Calculated properties

Q: What does r2SCAN+rVV10 give for Au3Nd3Sb4 (space group I-43d, no. 220)?
A: The average self-force constant of Nd is 99 N/m, the average self-force constant of Au is 104 N/m and the average self-force constant of Sb is 109 N/m.